DFT results

Crystal, Symmetry, Method, Result
scheelite-type barium molybdate, No. 88, r2SCAN shifted to the HSE06 gap, long-wavelength refractive index 1.94; ε∞ 3.76; RI at 589 nm 1.98; Δn(λ → ∞) 0.030; Δn(589 nm) 0.032; νd 33
Al₃GaNiY, No. 63, r²SCAN, formation energy per atom -0.60 eV/atom